Q: What does PBEsol+DMFT give for AgNi$_2$Sn (space group P6$_3$/mmc)?
A: The linear specific heat coefficient γ is 7.756 mJ/(mol K²).

Task: estimate the PBEsol+DMFT result for Ti2Se (space group P63/mmc).
Answer: linear specific heat coefficient γ 5.271 mJ/(mol K²)

Q: What does PBEsol+DMFT give for CoNiAgCu (space group Pmm2)?
A: The linear specific heat coefficient γ is 113.92 mJ/(mol K²).

Task: estimate the PBEsol+DMFT result for a (10$\bar{1}$0)-oriented surface of In$_3$Mg$_3$Pt$_2$Rh (space group P$\bar{6}$2m) (film thickness 6.7 Å).
Answer: linear specific heat coefficient γ 11.520 mJ/(mol K²)